r2SCAN meta-GGA gives Mn2Fe4Ga2C in P4/mmm a logarithmic derivative of the magnetic moment with respect to volume of 0.89 and an inverse volume compressibility of 130 GPa.
r2SCAN meta-GGA predicts that Ba$_6$Ru$_3$O$_{14}$ in P3 has a logarithmic derivative of the magnetic moment with respect to volume of 0.03 and an inverse volume compressibility of 36.4 GPa.
r2SCAN meta-GGA gives Hf$_3$Mn$_2$Ga$_6$ in Pmmn a logarithmic derivative of the magnetic moment with respect to volume of 1.11 and an inverse volume compressibility of 110 GPa.
r2SCAN meta-GGA predicts that LiEuGe$_2$ in Pnma has a logarithmic derivative of the magnetic moment with respect to volume of 0.05 and an inverse volume compressibility of 45.2 GPa.
r2SCAN+U gives NiGa$_2$CrO$_6$ in C2/c a logarithmic derivative of the magnetic moment with respect to volume of 0.30 and an inverse volume compressibility of 179 GPa.
r2SCAN meta-GGA gives Ni2RhS4 in P-1 a logarithmic derivative of the magnetic moment with respect to volume of 3.83 and an inverse volume compressibility of 97.4 GPa.
r2SCAN meta-GGA predicts that CoPt$_2$Sn$_4$ in R-3m has a logarithmic derivative of the magnetic moment with respect to volume of 1.78 and an inverse volume compressibility of 106 GPa.
r2SCAN meta-GGA gives YFeCuSi$_2$ in I-4m2 a logarithmic derivative of the magnetic moment with respect to volume of 1.28 and an inverse volume compressibility of 122 GPa.